First-principles data

## K2TiHF7 [P21/m], electrons as charge carriers
HSE06 + SOC results
remark: The electrons are so heavy that they may hop rather than move in bands, which the calculation assumes
Seebeck coefficient α for a doping density of 1e+18/cm³ at room temperature: -902 μV/K
Seebeck coefficient α for a doping density of 1e+19/cm³ at room temperature: -704 μV/K
Seebeck coefficient α for a doping density of 1e+20/cm³ at room temperature: -506 μV/K
Seebeck coefficient α for a doping density of 1e+21/cm³ at room temperature: -307 μV/K

## La5Ni6Al11 [Cmmm]
r2SCAN results
interband ε2 at 0.5 eV: 49
interband ε2 at 0.75 eV: 44
interband ε2 at 1 eV: 40
interband ε2 at 1.25 eV: 40
interband ε2 at 1.5 eV: 38
interband ε2 at 2 eV: 23